Simulation summary

- ScRu3B2 (P6/mmm): hybrid DFT (HSE06) softest optical mode frequency at q = 0 (negative if unstable) -111.1 cm⁻¹
- ZnAlON (Pca21), holes: HSE06 + SOC thermoelectric power at 900 K and a carrier density of 1e+18 cm⁻³ 788 μV/K, thermoelectric power at 900 K and a carrier density of 1e+19 cm⁻³ 590 μV/K, thermoelectric power at 900 K and a carrier density of 1e+20 cm⁻³ 391 μV/K, thermoelectric power at 900 K and a carrier density of 1e+21 cm⁻³ 193 μV/K
- Y2IrNi (P21/m): optPBE-vdW average DOS within approximately ±0.2 eV of the Fermi level 0.588 states/eV per atom
- ordered Ga1.75Al0.25O3 (P-1), Si_Al center: hybrid DFT (HSE06) (1+/0) thermodynamic transition level above the valence band edge 4.34 eV, (1+/0) thermodynamic transition level below the conduction band edge 0.04 eV
- Ba4IrAg3 (Pm), 193Ir Mössbauer spectroscopy: DFT (r2SCAN) δIS (Ir, rel. to Ir metal) 1.69 mm/s
- RhPt3 (Pm-3m): DFT (r2SCAN) bulk elastic modulus 238 GPa
- (210) LiCl·H2O surface (Pmma): r2SCAN+rVV10 specific surface energy 0.35 J/m^2
- Ga8BiAs7 (F-43m), T = 300 K: DFT (r2SCAN) median phonon mean free path for heat conduction 110 nm, median speed of heat-carrying phonons 2.3 km/s, median heat-carrier lifetime 67 ps
- ScRhIn2 (Cmcm): DFT (r2SCAN) CIELAB lightness L* 79, a* coordinate in CIELAB color space -1, CIELAB yellow-blue coordinate b* -1, chroma C* 1
- CoP2O6 (C2/c): r2SCAN+U bulk elastic modulus 70 GPa
- tetragonal InGaP2(001) [zincblende (100)] deposited on tetragonal CdSnP2(100), lattice match 4: hybrid DFT (HSE06) (remark: not checked against measurements) valence band lineup (InGaP2 measured from CdSnP2) -0.03 eV, conduction band lineup (InGaP2 measured from CdSnP2) 0.56 eV
- Pd2CuAu (R-3m): DFT (r2SCAN) real part of the dielectric constant at a wavelength of 633 nm -11, imaginary part of the dielectric function at 633 nm 19